DFT results

[r2SCAN+rVV10] rhombohedral Ag4Mn3Te8 (R-3m, No. 166): energy above hull = 45 meV/atom, cohesive energy = 3.11 eV/atom, states at Fermi level = 0.52 per eV per atom, unenhanced Sommerfeld coefficient = 18.3 mJ/(mol K²), density = 6.75 g/cm³, formation energy with spin-orbit coupling = -0.234 eV/atom
[r²SCAN] orthorhombic Sc4AuGaO (Cmcm, No. 63): energy above hull = 80 meV/atom, cohesive energy = 4.99 eV/atom, states at Fermi level = 0.28 per eV per atom, unenhanced Sommerfeld coefficient = 4.55 mJ/(mol K²), density = 5.96 g/cm³, formation energy with spin-orbit coupling = -1.410 eV/atom